Computed values

crystal & symmetry & method & remark & result \\
\hline
Ga$_{3}$Ru$_{2}$Sr$_{2}$ & C2/m & r²SCAN & - & nearest-neighbour bond length d(Ru–Ga) 2.50 Å; nearest-neighbour bond length d(Sr–Ru) 3.04 Å \\
InPtZr & P$\bar{6}$2m & SOGGA & without LO-TO splitting & highest-frequency Γ mode without LO–TO splitting 213 cm⁻¹ \\
PdRhScY & F$\bar{4}$3m & r²SCAN & - & optical reflectivity R at 450 nm 33 %; optical reflectivity R at 550 nm 43 %; optical reflectivity R at 633 nm 55 %; optical reflectivity R at 650 nm 56 % \\
cubic Laves phase ytterbium dialuminide & - & r²SCAN+D3 & - & V/N 19.6 A^3/atom \\